crystal, symmetry, theory, cell volume [Å³], number of formula units Z
V4SiC3, "P63/mmc, No. 194", r2SCAN, 161.3, 2